Simulation summary

Q: What does PBE with spin-orbit coupling, by independent particles and with the shift to HSE06's gap give for PbSCNCl in P-1, No. 2 (gap: HSE06, wavelength: 589, thickness: 500)?
A: The electronic permittivity by independent particles with spin-orbit coupling is 5.20.